Computed values

In3GaAs4 in Pmm2 was studied in MACE-MPA-0 (machine-learned potential), where its lowest optical-branch frequency at the BZ center (negative for an imaginary mode) equals 49.61 cm⁻¹.

Cr7Ge in Pm-3 was studied in DFT-HSE06, where its lowest optical-branch frequency at the BZ center (negative for an imaginary mode) equals 149.0 cm⁻¹.